GGA-PBEsol predicts that hexagonal Ga2S3 (-1% isotropic strain within the (0001) plane) has an energy relative to the unstrained cell of 0.980 meV/atom and a mean in-plane stress, positive in tension of -0.766 GPa.
r2SCAN+U predicts that Mg3VO4(010) surface in Cmmm, no. 65 (terminated by MgVO2 over Mg2O2, from the bulk band edges) has a surface electron affinity of -0.24 eV.
r²SCAN gives ruthenium-99 Mössbauer spectra of Sc2RuAl3 in R-3m, no. 166 an isomer shift against Ru metal (Ru) of -0.27 mm/s, a quadrupole coupling (Ru) of 0.12 mm/s, a field gradient Vzz (Ru) of 1.57 ×10²¹ V/m² and a field gradient's asymmetry (Ru) of 0.00.
r2SCAN + spin-orbit coupling predicts that La3BiO4Se3 in Amm2, no. 38 has a undoped conductivity over relaxation time (900 K) of 0.00086 ×10¹⁸ per Ω m s.
DFT-LDA gives Ti2V3C4 in C2/m, no. 12 an energy of formation of -0.74 eV/atom.
r²SCAN gives SrCa(CO3)2 in Pmc2_1, no. 26 a calculated band gap of 5.03 eV.
r2SCAN+rVV10 predicts that amorphous La59Hf29Al12 oxide (remark: a learned potential made the glass) has an electronic dielectric constant of 4.14 and a static dielectric constant of 21.8.
r²SCAN gives Ba4Hf3O10 in I4/mmm, no. 139 an electrons per atom (filled shells, Ba 5p) of 5.9, a band centre from the valence band top (filled shells, Ba 5p) of -10.58 eV, an electrons per atom (filled shells, Hf 5d) of 1.8, a band centre from the valence band top (filled shells, Hf 5d) of -2.65 eV, an electrons per atom (filled shells, O 2p) of 5.1 and a band centre from the valence band top (filled shells, O 2p) of -1.57 eV.
r2SCAN+D3(BJ)-ATM gives pyroxene-type BiGaO3 an energy of formation of -1.71 eV/atom.
r²SCAN gives Na5Nd4Si4O16F in I-4, no. 82 a field gradient Vzz (Si) of 1.00 ×10²¹ V/m², a field gradient's asymmetry (Si) of 0.27, a field gradient Vzz (F) of -3.09 ×10²¹ V/m² and a field gradient's asymmetry (F) of 0.00.
r²SCAN gives Ag replacing Al in amorphous Al40O60 (at.%) (arithmetic mean over sites) (remark: the same calculation in HSE06 failed its lab check; a learned potential made the glass) a transition level above valence band (+1/0) of 0.12 eV, a transition level above valence band (0/-1) of 1.29 eV, a transition level above valence band (-1/-2) of 1.69 eV and a transition level above valence band (0/-2) of 1.49 eV.
r²SCAN gives Y2ZnAl3 in Fmmm, no. 69 a states at the Fermi level of 0.44 per eV per atom.
r²SCAN gives HfCu4Au in F-43m, no. 216 a nearest neighbours (Cu–Cu) of 2.43 Å, a nearest neighbours (Cu–Au) of 2.86 Å and a nearest neighbours (Hf–Cu) of 2.86 Å.
r²SCAN gives Y13Ru2 in P-1, no. 2 a states at the Fermi level per eV per atom of its element (Y 4d) of 0.86 and a states at the Fermi level per eV per atom of its element (Ru 4d) of 0.20.
DFT-LDA predicts that MnNi5 in Cmmm, no. 65 (+3.38% shear deformation between [100] and [010]) has a density of states within about 0.2 eV of the Fermi level of 1.133 states/eV per atom, a spin polarisation near the Fermi level of -45.09 % and a largest spin moment on one atom of 3.428 μB.
r²SCAN gives V2Rh3Ir3 in P-6m2, no. 187 a resistivity times mean free path along worst axis of 13.1 ×10⁻¹⁶ Ω m².
r²SCAN gives Y3Rh4B4C3 in I4/mmm a reflectance (450 nm) of 47 %, a reflectance (550 nm) of 47 %, a reflectance (633 nm) of 48 % and a reflectance (650 nm) of 49 %.
r²SCAN predicts that MoPd6Pt2 in C2/m, no. 12 has a states at Fermi level with spin-orbit coupling of 0.77 per eV per atom.
r²SCAN gives Y2Se2S in Cmcm, no. 63 a static permittivity of 18.2.
r²SCAN gives BeGeAsP in Cc, no. 9 a highest phonon frequency of 600 cm-1, a highest longitudinal phonon frequency at gamma of 600 cm-1, a mean phonon frequency of 301 cm-1, a Debye temperature of the mean phonon frequency of 577 K, a widest phonon gap of 114 cm-1 and a zero point energy of 55.9 meV/atom.
r2SCAN+rVV10 predicts that InSbS in Cm has a band centre from the valence band top (filled shells, Sb 5p) of -2.54 eV, an electrons per atom (filled shells, S 3p) of 4.7 and a band centre from the valence band top (filled shells, S 3p) of -2.70 eV.
HSE gives Mn2Co3NiAu2N in Fmm2 (-2.25% biaxial strain in the (001) plane, other dimensions held) a calculated band gap of 0.00 eV.
r²SCAN gives Sr2Pd3AuAs4 in P-4m2, no. 115 a nearest neighbours (Pd–As) of 2.49 Å, a nearest neighbours (Au–As) of 2.65 Å and a nearest neighbours (Sr–As) of 3.37 Å.
r2SCAN+rVV10 gives SnGeTe2 in Pnma, no. 62 an exfoliation energy of 19.9 meV/Å², an exfoliation energy of 134 meV/atom and an exfoliation energy from a better stacking of 27.9 meV/Å².